Computed values

crystal	space group	case	theory	remark	result
Mg₃RuO₆	R-3	T = 300 K	r2SCAN	metallic, and in good metals electrons carry most of the heat; the lattice part leaves out scattering by electrons, so may be too high	lattice thermal conductivity 3.3 W/m-K; lattice thermal conductivity without isotope scattering 3.3 W/m-K; lattice thermal conductivity κ_L for 100 nm grains 2.7 W/m-K; phonon thermal diffusivity D_ph 1.1 mm²/s; isochoric heat capacity Cv 2.95 MJ/(m³ K); heat-capacity-weighted anharmonic linewidth (% of frequency) 3.9
Mg2Hg2S3Se	R-3m	-	MS0	-	average volume per atom 20.0 Å^3/atom